Computed values

Crystal	Space group	Method	Electronic density of states at the Fermi level N(EF) [per eV per atom]
Er2Mn3Si5	P4/mnc	r2SCAN	0.41
hexagonal Sn2Al3RuLa3	P-62m	r2SCAN	0.44
Y2AlGe6	C2/m	r2SCAN	0.26
tetragonal GaRhNiLaSb	P4/nmm	r2SCAN	0.60